First-principles data

RbHgF3(110) [Pm-3m]/LaAlO3(110) [Pm-3m] by r²SCAN+rVV10 -> separation work 1.69 J m-2, closest atomic contact across the interface 1.84 Å, interfacial dipole shift -1.02 eV